Calculated properties

When Ni6Ti2NaO13 [R-3, rhombohedral] is calculated with DFT (r2SCAN) (remark: another spin order may be lower), the total spin moment is 7.00 μB per formula unit. We ran DFT (r2SCAN) on Sc3O6B [P6_3/m, hexagonal] and found that its magnetic moment is 0.00 μB/formula unit. We ran DFT (r2SCAN) on BiFeSrBaO6 [F-43m, cubic] (remark: other calculations of this phase find no net moment) and found that its magnetic moment per formula unit is 3.04 μB. We ran DFT (r2SCAN) on BaCdO2 [P3121] and found that its net magnetic moment per f.u. is 0.00 Bohr magnetons. When In2CrO5 [Cmcm] is calculated with PBE+U (remark: another spin order may be lower), the net moment per formula unit is 2.0 μB. When Th5Sc2S8 [Immm, orthorhombic] is calculated with DFT (r2SCAN), the magnetic moment is 0.00 μB/formula unit. We ran r²SCAN+rVV10 on Ti13Se8S18 [P-3, trigonal] and found that its magnetic moment per formula unit is 0.00 μB. When CrMnY2O7 [Imma, orthorhombic] is calculated with hybrid DFT (HSE06), the net moment is 5.00 μB/formula unit. When CrRuO5 [P4/n] is calculated with HSE06+D3, the net magnetic moment per f.u. is 0.00 Bohr magnetons. We ran r²SCAN+rVV10 on CuY5Te4 [I4/m, tetragonal] and found that its net magnetic moment is 0.00 μB per formula unit. When CrRb2O3 [Cmcm, orthorhombic] is calculated with r²SCAN+U, the total spin moment is 0.00 μB per formula unit. We ran WC on VO2(R) and found that its net magnetic moment is 0.99 μB per formula unit. We ran hybrid DFT (HSE06) on Fe2Sr3O5 [Cmmm, orthorhombic] (remark: other calculations of this phase find no net moment) and found that its net moment is 8.00 μB/formula unit. We ran r²SCAN+rVV10 on LuTlSe2 [P6_3/mmc, hexagonal] and found that its net moment per formula unit is 0.00 μB. We ran DFT (r2SCAN) on HfHgCuLiO4 [P2/c, monoclinic] and found that its total magnetic moment is 0.00 μB per formula unit. We ran DFT (r2SCAN) on ZnAu2Ca [Cmcm, orthorhombic] and found that its net moment is 0.00 μB/formula unit.